First-principles data

formula, space group, case, observed, theory, remark, result
AlLaSi, I4_1md, -, -, DFT (r2SCAN), -, electric field gradient (EFG) Vzz at lanthanum nuclei 1.28 ×10²¹ V/m²; La-site field-gradient asymmetry parameter 0.85; abs(CQ) for La 6.39 MHz; La NQR frequency ν_NQR (highest line) 1.26 MHz; electric field gradient (EFG) Vzz at aluminum nuclei 0.39 ×10²¹ V/m²; Al-site field-gradient asymmetry parameter 0.94
Zn4MnTe5, Cm, "(30-2) surface, ending in Zn4MnTe5 over Zn4MnTe5, from the bulk band edges", -, r²SCAN+rVV10, -, surface ionization potential (IP) 5.5 eV
C2NZr3, C2/c, -, -, DFT (r2SCAN), -, real part of the dielectric function at 633 nm 3.8; imaginary part of the dielectric constant at a wavelength of 633 nm 5.0
molybdic anhydride, Pc, -, MoO3 (Pnma): density = 4.7 g/cm³ (given as relative density), r²SCAN+rVV10, elastically unstable, mass per unit volume 4.72 g/cm³
BGa2InSb4, R3m, under an applied pressure of 1 GPa, -, PET-OMAD-S (machine-learned potential), -, average volume per atom 27 A^3/atom
LiV(PO4)F, P-1, -, -, r²SCAN+U, -, mean phonon frequency ⟨ω⟩ for Li atoms 324 cm⁻¹; mean phonon frequency ⟨ω⟩ for V atoms 313 cm⁻¹; mean phonon frequency ⟨ω⟩ for P atoms 642 cm⁻¹; mean phonon frequency ⟨ω⟩ for O atoms 515 cm⁻¹; mean phonon frequency ⟨ω⟩ for F atoms 325 cm⁻¹
AlInLaY, F-43m, -, -, DFT (r2SCAN), -, real part of the dielectric function at 633 nm -5.0; imaginary part of the dielectric constant at a wavelength of 633 nm 26
C8N8Ni2W, I4/mcm, -, -, DFT (r2SCAN), -, frequency of the most intense IR-active phonon 2222 cm⁻¹; highest infrared intensity among the vibrational modes 1456 km/mol; combined IR intensity of all vibrational modes 2659 km/mol; highest polar LO phonon frequency 2237 cm⁻¹